{"formula": "V4Mo3Ru intermetallic", "sg": "No. 123", "xc": "PET-OMat-S (machine-learned potential)", "E_form [eV per atom]": -0.2}
{"formula": "Sb2S2Se", "sg": "No. 166", "xc": "rVV10", "E_form [eV per atom]": -0.3}
{"formula": "La2Pd4Ge3As", "sg": "No. 115", "xc": "r2SCAN", "E_form [eV per atom]": -0.9}
{"formula": "calcium palladium hydride Ca2PdH4", "sg": "No. 139", "xc": "MACE-MPA-0 (machine-learned potential)", "E_form [eV per atom]": -0.6}
{"formula": "Ce5UN6", "sg": "C2/m", "xc": "r2SCAN", "E_form [eV per atom]": -1.7}
{"formula": "hafnium tantalum carbide Hf2TaC", "sg": "No. 11", "xc": "r2SCAN", "E_form [eV per atom]": -0.5}
{"formula": "Mg2SiTe4", "sg": "No. 82", "xc": "r2SCAN", "E_form [eV per atom]": -0.6}
{"formula": "SrScZrN3", "sg": "P2/c", "xc": "r2SCAN", "E_form [eV per atom]": -1.7}
{"formula": "Y3NiZn2Al3", "sg": "P-62m", "xc": "r2SCAN", "E_form [eV per atom]": -0.6}
{"formula": "IrCu3Al3 intermetallic", "sg": "No. 160", "xc": "HSE06", "E_form [eV per atom]": -0.3}
{"formula": "Ga2Te2S", "sg": "No. 9", "xc": "r2SCAN+rVV10", "E_form [eV per atom]": -0.5}
{"formula": "silver copper chloride Ag4CuCl8", "sg": "No. 12", "xc": "r2SCAN+rVV10", "E_form [eV per atom]": -0.6}
{"formula": "HfZrTa2V4Ge4", "sg": "No. 107", "xc": "SCAN", "E_form [eV per atom]": -0.6}
{"formula": "potassium sodium arsenide KNa2As", "sg": "No. 160", "xc": "SCAN", "remark": "doubtful: it includes the strain energy of another functional's geometry", "E_form [eV per atom]": -0.5}
{"formula": "NiRu7 intermetallic", "sg": "No. 187", "xc": "MACE-MPA-0 (machine-learned potential)", "E_form [eV per atom]": 0.1}
{"formula": "EuGeF6", "sg": "No. 225", "xc": "r2SCAN", "E_form [eV per atom]": -3.2}